formula & space group & theory & computed fundamental gap from G0W0 without electron–hole interaction [eV] \\
\hline
BaO3 & Aea2 & G₀W₀@r2SCAN, before the exciton & 5.72 \\
NaInSi2O6 & C2/c & G₀W₀@r2SCAN, before the exciton & 6.96 \\
triclinic Mg$_2$BeSi$_3$N$_6$ & P1 & G₀W₀@r2SCAN, before the exciton & 6.67 \\